Computed values

According to HSE06 hybrid DFT, Se vacancy in Li2SnSe3 [Cc] (site 4a at 0.12 0.1 0.37) (remark: further charges may be stable) has a (2+/+) double donor level above the valence band of 0.31 eV, a (2+/+) double donor level below the conduction band of 1.89 eV, a (+/0) donor level above the valence band of 0.52 eV and a (+/0) donor level below the conduction band of 1.69 eV.
At the r2SCAN with HSE06 band edges level, a Lu-on-Na antisite defect in Na2LuMoO8P [Ibca] (Δμ at the growth limit of lowest defect ΔHf) (remark: further charges may be stable) shows an E_f(q = +2, EF = E_VBM) of -6.74 eV, an E_f(q = +1, EF = E_VBM) of -2.46 eV and an E_f(q = 0, EF = E_VBM) of 2.38 eV.